Calculated properties

We ran DFT (r2SCAN) on monoclinic Ga<sub>17</sub>Zn<sub>11</sub>Ag in Cm, #8 and found that its cell volume V (58 atoms) is 973.2 Å³. We ran WC on cubic HfSi<sub>5</sub>N<sub>8</sub> in F-43m, #216 and found that its cell volume V is 516.6 Å³, its number of atoms in the cell is 56 and its volume per atom is 9.225 Å³.